Simulation summary

Crystal; Space group; Method; Result
CsSnI3; Pnma; r²SCAN+rVV10; volume of the conventional unit cell (20 atoms) 910.8 Å³
AlGaIn₂P₃Sb; Cm; PET-OMAD-S (machine-learned potential); "unit cell volume 395.5 Å³; number of formula units Z 2; volume per atom 24.72 Å³"
CuAt; F-43m; r2SCAN; "unit cell volume 242.4 Å³; number of atoms in the cell 8"
CaThBr6; C2/m; r²SCAN+D3(BJ); "cell volume 570.4 Å³; number of formula units Z 2"
Cr2TeO6; P42/mnm; r²SCAN+rVV10; "unit cell volume (Z = 2) 185.8 Å³; volume per atom 10.32 Å³"
Pt₂GeSi; Pmc2₁; PET-OMAD-S (machine-learned potential); "unit cell volume 124.1 Å³; number of formula units Z 2"
SnAu₂MgSr; I4̄m2; optB86b-vdW; "unit cell volume (10 atoms) 240.9 Å³; volume per atom 24.09 Å³"
Zn₂AuLaGe; I4mm; PET-OMat-S (machine-learned potential); volume of the unit cell (Z = 2) 206.0 Å³
nickel; Fm3̄m; r2SCAN; "unit cell volume 42.08 Å³; number of atoms in the cell 4"
CdZn₃Te₄; Amm2; HSE06; conventional cell volume (16 atoms) 515.1 Å³
NiCoGeSi; Pmc2₁; PBE; "volume of the conventional unit cell 102.1 Å³; number of formula units Z 2"
tantalum tribromide; Pm3̄m; r²SCAN+rVV10; "unit cell volume 901.9 Å³; number of formula units Z 7; volume per atom 32.21 Å³"